1. Ti2Cu3 in P4/nmm: BLYP total magnetic moment per formula unit 0.32 μB
2. BiC in P21/c: r²SCAN+rVV10 total magnetic moment per formula unit 0.00 μB
3. RhV in Pm-3m: DFT-LDA total magnetic moment per formula unit 1.44 μB
4. Cd2K2Te3 in C2/c: r²SCAN+rVV10 total magnetic moment per formula unit 0.00 μB
5. Ge2InNaO6 in C2/c: r2SCAN meta-GGA total magnetic moment per formula unit 0.00 μB
6. Ge13Pr3Ru4 in Pm-3n: r2SCAN meta-GGA (remark: 4f moments left out) total magnetic moment per formula unit 0.00 μB
7. Sr5P8 in C2/m: r2SCAN meta-GGA total magnetic moment per formula unit 0.00 μB
8. Cr3Fe2O8 in R3m: DFT (PBEsol) (remark: another spin order may be lower) total magnetic moment per formula unit 4.79 μB
9. La2NiPd in Amm2: r2SCAN meta-GGA total magnetic moment per formula unit 0.00 μB
10. F6TlYb2 in I-42m: r2SCAN meta-GGA total magnetic moment per formula unit 1.00 μB
11. rock-salt NTa: r²SCAN+rVV10 total magnetic moment per formula unit 0.00 μB
12. FeIr3 in P2/m: r²SCAN+rVV10 total magnetic moment per formula unit 0.00 μB
13. B2 AlFe: vdW-DF3-opt2 total magnetic moment per formula unit 0.67 μB
14. rock-salt SZn in Fm-3m: DFT (PBE) total magnetic moment per formula unit 0.00 μB
15. CoFePb in P63/mmc: DFT-LDA (remark: another spin order may be lower) total magnetic moment per formula unit 3.34 μB
16. VSnS2Se2 in P-3m1: PBEsol+SOC (remark: another spin order may be lower) total magnetic moment per formula unit 1.03 μB